First-principles data

FrHS3 (P21) | r2SCAN+rVV10 | average net Bader charge per Fr atom: 0.84 e | average net Bader charge per H atom: 0.13 e | average net Bader charge per S atom: -0.32 e
NaAgNpSe3 (Cmcm) | hybrid DFT (HSE06) | calculated Eg: 1.72 eV
Cu2MgSiSe4 (Pmn21) | r2SCAN+SOC | ni at 900 K: 1.2e+16 cm^-3
YRhPtZn (F-43m) | DFT (r2SCAN) | imaginary part of the interband dielectric function at 3 eV: 10 | imaginary part of the interband dielectric function at 5 eV: 7.3
Cd2Sn2Sb3As (C2) | r2SCAN+SOC (remark: The undoped crystal's own electrons and holes change the coefficient by 10 μV/K or more up to 10¹⁹ per cm³ at 300 K, up to 10¹⁹ at 600 K and up to 10²⁰ at 900 K, and the second set's often at heavier doping and lower temperature too. Those values, of which some even have their sign reversed, hang on the gap, and on giving electrons and holes the same relaxation time. r2SCAN usually makes a gap too narrow. HSE06 gives these bands a gap of 0.04 eV) | intrinsic Seebeck coefficient at 300 K with DOS scattering: -102 μV/K | intrinsic Seebeck coefficient at 600 K with DOS scattering: -63 μV/K | intrinsic Seebeck coefficient at 900 K with DOS scattering: -47 μV/K
KLaTiO4 (P4/nmm) | DFT (r2SCAN) | VB1–VB2 splitting: 0.10 eV
BaPdAg2In (Imm2) | DFT (r2SCAN) | imaginary part of the interband dielectric function at 0.5 eV: 56 | imaginary part of the interband dielectric function at 0.75 eV: 47 | imaginary part of the interband dielectric function at 1 eV: 25 | imaginary part of the interband dielectric function at 1.25 eV: 25 | imaginary part of the interband dielectric function at 1.5 eV: 20 | imaginary part of the interband dielectric function at 2 eV: 11
Cu10Te4S13 (Cm), S vacancy, site 4b at 0.37 0.37 0.52, in the growth that favours it most | r2SCAN with HSE06 band edges (remark: further charges may be stable) | formation energy at the VBM for charge state 0: 0.95 eV